First-principles data

compound; space group; theory; photon energy hν at the 1 per micron onset of direct absorption [eV]; calculated optical absorption onset relative to E_g [eV]; photon energy hν at the 10 per micron onset of direct absorption [eV]; direct absorption coefficient at 589 nm [per μm]; theoretical maximum power conversion efficiency of a 0.5 μm thick solar cell from direct absorption [%]
AuORb; No. 139; r2SCAN shifted to the HSE06 gap; 3.46; 0.73; 4.04; 0.00; 1.1
CdF8Li2Zr; No. 82; r2SCAN shifted to the HSE06 gap; 8.29; 0.03; 8.65; 0.00; 0.0
H6IrKZn; No. 149; r2SCAN shifted to the HSE06 gap; 4.54; 0.76; 5.07; 0.00; 0.0
AgCl2Fr; No. 63; r2SCAN+rVV10 shifted to the HSE06 gap; 4.08; 0.40; 5.59; 0.00; 0.0
S6SiZn4; No. 9; r2SCAN shifted to the HSE06 gap; 3.18; 0.32; 4.67; 0.00; 3.3
Ba3N8O8Si8Sr; No. 1; r2SCAN shifted to the HSE06 gap; 6.19; 0.86; 7.05; 0.00; 0.0
Ac3K4O8Y; No. 166; r2SCAN shifted to the HSE06 gap; 4.82; 0.38; 5.38; 0.00; 0.0
BaC4Ni3O12; No. 155; r2SCAN+U shifted to the HSE06 gap; 5.02; 0.12; 5.34; 0.00; 0.0
VO(SO4)·3H2O; P21/c; r2SCAN+U+rVV10 shifted to the HSE06 gap; 4.68; 0.15; 6.85; 0.00; 0.0
HfMoO6Ta; No. 163; r2SCAN+U shifted to the HSE06 gap; 3.10; 0.07; 3.37; 0.00; 3.4
K2Li2S4Ti; No. 132; r2SCAN shifted to the HSE06 gap; 3.60; 0.35; 3.84; 0.00; 0.9
BCl2CsO3Zn2; No. 155; r2SCAN shifted to the HSE06 gap; 6.02; 0.38; 6.78; 0.00; 0.0